Calculated properties

With r2SCAN+rVV10 shifted to the HSE06 gap, we obtain for niobium oxide trichloride (space group No. 113) an ordinary refractive index at 589 nm of 2.19 and a refractive index nc at 589 nm of 2.11. Calculations on C10H7N3O5Zn (space group Cc) with r2SCAN+rVV10 shifted to the HSE06 gap yield a b-axis refractive index at 589 nm of 1.60, a refractive index for 589 nm light polarised at an angle of 27° to the a-axis of 1.92 and an index of refraction at 589 nm for light polarized 54° from the c-axis of 1.99. With r2SCAN+rVV10 shifted to the HSE06 gap, we obtain for PuLa2Rb3Te6 (space group No. 12) a n(589 nm, E ⊥ ab) of 2.31, a b-axis refractive index at 589 nm of 2.54 and a refractive index na at 589 nm of 2.54. With r2SCAN+U+rVV10 shifted to the HSE06 gap, we obtain for Ni2Tl3F7 (space group No. 65) a refractive index na at 589 nm of 1.98, a b-axis refractive index at 589 nm of 1.99 and a refractive index nc at 589 nm of 1.92. Calculations on C6H7BrO3 (space group P212121) with r2SCAN+rVV10 shifted to the HSE06 gap yield a refractive index na at 589 nm of 1.69, a b-axis refractive index at 589 nm of 1.69 and a refractive index nc at 589 nm of 1.83. Calculations on Co2P3O10 (space group No. 2) with r2SCAN+U shifted to the HSE06 gap yield a refractive index for 589 nm light polarised at an angle of 53° to the a-axis of 1.56, an index of refraction at 589 nm along a principal axis tilted 43° from b of 1.36 and a refractive index for 589 nm light polarised at an angle of 38° to the a-axis of 1.68. Calculations on AsHS2 (space group No. 33) with r2SCAN+rVV10 shifted to the HSE06 gap yield a refractive index na at 589 nm of 2.53, a b-axis refractive index at 589 nm of 2.73 and a refractive index nc at 589 nm of 2.63. With r2SCAN+rVV10 shifted to the HSE06 gap, we obtain for TiK4S4 (space group No. 137) an ordinary refractive index at 589 nm of 2.03 and a refractive index nc at 589 nm of 2.02. With r2SCAN+rVV10 shifted to the HSE06 gap, we obtain for PSe3Cl (space group No. 4) an index of refraction at 589 nm for light polarized 18° from the c-axis of 2.23, a b-axis refractive index at 589 nm of 2.37 and a refractive index for 589 nm light polarised at an angle of 27° to the a-axis of 3.11. With r2SCAN shifted to the HSE06 gap, we obtain for NpAcLaN4 (space group No. 107) an ordinary refractive index at 589 nm of 3.29 and a refractive index nc at 589 nm of 3.44. With r2SCAN+rVV10 shifted to the HSE06 gap, we obtain for Fr2TeBr4Cl2 (space group I4/mmm) an ordinary refractive index at 589 nm of 2.37 and a refractive index nc at 589 nm of 2.13. Calculations on Cs2CdSnSe4 (space group I-42m) with r2SCAN+rVV10 shifted to the HSE06 gap yield an ordinary refractive index at 589 nm of 2.36 and a refractive index nc at 589 nm of 2.59. With r2SCAN+rVV10 shifted to the HSE06 gap, we obtain for SrCd3Br8 (space group R-3m) an ordinary refractive index at 589 nm of 1.99 and a refractive index nc at 589 nm of 1.96. Calculations on Sc2CeLi3Se6 (space group No. 12) with r2SCAN shifted to the HSE06 gap yield a n(589 nm, E ⊥ ab) of 2.32, a refractive index na at 589 nm of 2.45 and a b-axis refractive index at 589 nm of 2.45. With r2SCAN+U+rVV10 shifted to the HSE06 gap, we obtain for TlNiFe2Cl8 (space group Cm) a b-axis refractive index at 589 nm of 1.99, a refractive index for 589 nm light polarised at an angle of 37° to the a-axis of 2.01 and an index of refraction at 589 nm for light polarized 28° from the c-axis of 2.04. With r2SCAN+U+rVV10 shifted to the HSE06 gap, we obtain for Fe2HgCl8 (space group No. 12) a b-axis refractive index at 589 nm of 1.90, an index of refraction at 589 nm for light polarized 3° from the c-axis of 2.03 and a refractive index nearly perpendicular to (100) at a wavelength of 589 nm of 2.09. Calculations on WNb2NaO8 (space group No. 2) with r2SCAN+U shifted to the HSE06 gap yield a refractive index for 589 nm light polarised at an angle of 30° to the a-axis of 2.11, an index of refraction at 589 nm along a principal axis tilted 26° from b of 2.22 and an index of refraction at 589 nm for light polarized 17° from the c-axis of 2.64. With r2SCAN shifted to the HSE06 gap, we obtain for Bi3O10As2 (space group No. 2) an index of refraction at 589 nm along a principal axis tilted 17° from b of 1.74, an index of refraction at 589 nm for light polarized 43° from the c-axis of 1.93 and a refractive index for 589 nm light polarised at an angle of 30° to the a-axis of 2.22.